- Zr2NiGeSi [C2/m, monoclinic]: DFT-r2SCAN calculated band gap 0.00 eV
- Sc2Pd4In3 [P-3m1]: DFT-r2SCAN elastic constant (C11) 181 GPa, elastic constant (C12) 105 GPa, elastic constant (C13) 69.3 GPa, elastic constant (C33) 200 GPa, elastic constant (C44) 25.3 GPa, elastic constant (C14) 23.1 GPa
- CaSi2B2O8 [Pnma, orthorhombic]: DFT-r2SCAN highest polar longitudinal frequency 1214 cm-1
- AlVO3 [P2_1/m, monoclinic]: r²SCAN+U shear modulus 76.3 GPa, Young's modulus 193 GPa, Poisson ratio 0.27, density 3.87 g/cm³, hydrostatic bulk modulus 129 GPa, universal anisotropy index 1.8
- SrAuBi2 [Cmcm, orthorhombic]: r²SCAN+rVV10 interband ε2 (0.5 eV) 47, interband ε2 (0.75 eV) 38, interband ε2 (1 eV) 27, interband ε2 (1.25 eV) 29, interband ε2 (1.5 eV) 27, interband ε2 (2 eV) 19
- HgZn2Se3 [Cc, monoclinic]: r²SCAN+rVV10 volume 24.4 Å³ per atom
- Gd2Be2GeO7 [P-42_1m, tetragonal]: DFT-r2SCAN gap slope with pressure 31.6 meV/GPa, calculated gap slope with log volume -5.16 eV, calculated least direct gap slope with log volume -5.16 eV, log moment slope with log volume 0.02, hydrostatic bulk modulus 163 GPa
- ZrNiAl-type HfRuP: DFT-r2SCAN calculated band gap 0.00 eV; vs experimental value: band gap 0 eV (hexagonal Fe2P type, a metal, no gap)
- La5Zn3 [I4/mcm, tetragonal]: DFT-r2SCAN states at the Fermi level per eV per atom of its element (La 5d) 0.97, states at the Fermi level per eV per atom of its element (La 4f) 0.11, states at the Fermi level per eV per atom of its element (Zn 3d) 0.009
- Ti4Cr2AlC5 [P6_3/mmc, hexagonal], double counting: fixed, bands: r2scan, kelvin: 600: r²SCAN+DMFT at 600 K with a fixed double counting magnetic ions' share of the states at the poorer edge of the gap by DMFT, taken as 0 if there is no gap or a wide band sets it 0.00 %
- Li2NpSnBr8 [P-1, triclinic]: r²SCAN+rVV10 effective density of valence states at 300 K 3.3e+19 per cm³, distance to the next valence band of its spin 0.65 eV, distance to the valence top of the other spin 0.13 eV
- Ti6AlAs2 [P-62m]: DFT-r2SCAN permittivity at 633 nm (ε1) -6.5, permittivity at 633 nm (ε2) 18
- ordered PbCd0.5Zn0.5Se2 [Pm, monoclinic], at 0.5 GPa: BLYP calculated band gap 1.21 eV
- SrNi2O4 [P21/m], at 300 K: r²SCAN+U median free path (heat carriers) 18 nm, median speed (heat carriers) 2.9 km/s, median lifetime (heat carriers) 5.4 ps
- Pd4Ag [R-3m]: DFT-r2SCAN bulk modulus 165 GPa
- Y8SbAs3Te4 [R-3m]: r²SCAN+rVV10 formation energy -1.70 eV per atom
- AgCdSb [F-43m, cubic]: r²SCAN+rVV10 mean Bader basin volume (Ag) 20.0 Å³, mean Bader basin volume (Cd) 20.9 Å³, mean Bader basin volume (Sb) 30.3 Å³
- Ba2LaMoO6 [C2/m], (001) surface, ending in half a plane of La over O: r²SCAN+U (remark: The ionisation energy lies outside the usual range, so it may be wrong) surface energy 1.06 J/m²
- NiPdGa2 [P2_1, monoclinic]: DFT-r2SCAN states at the Fermi level 0.30 per eV per atom
- AgB3O5 [Pna2_1, orthorhombic], at 600 K: DFT-r2SCAN frequency below which heat is carried in 100 nm grains (50%) 315 cm-1, frequency below which heat is carried in 100 nm grains (90%) 888 cm-1
- ordered In0.5Ga0.5As0.25P0.5Sb0.25 [P2, monoclinic]: DFT-r2SCAN lowest optical phonon at the zone centre (negative if imaginary) 58.03 cm⁻¹
- YHf2N3 [P-3m1, trigonal]: DFT-r2SCAN plasma energy 6.8 eV, root mean square Fermi speed 0.95 ×10⁶ m/s, states of both spins at Fermi level 0.25 per eV per atom, electron phonon coupling lambda 0.59, transport electron phonon coupling 0.73, phonon energy below which half of the transport coupling lies 24 meV
- TaRhAuZn [I-4m2]: BLYP density of states within about 0.2 eV of the Fermi level 0.947 states/eV per atom, mean Fermi velocity 2.274 10⁵ m/s
- Pd12NiSn3 [P4/mmm], neutral Pd vacancy (site 1 of 5), 32-atom cell: r²SCAN+rVV10 density of states within about 0.4 eV of the Fermi level 0.605 states/eV per atom, spin polarisation near the Fermi level -19.04 %, net spin moment of the cell 3.583 μB, largest spin moment on one atom 1.087 μB